Crystal	Symmetry	System	Method	Transition level above valence band (+1/0) [eV]	Transition level below conduction band (+1/0) [eV]
ordered MgSe₀.₈S₀.₂	Immm, No. 71	substitutional fluorine impurity at the selenium site, 4j site at (0.5, 0, 0.3)	DFT-HSE06	2.68	0.01
copper(I) tetrathiomolybdate	P-42m, No. 111	substitutional fluorine impurity at the sulfur site	DFT-HSE06	0.80	1.03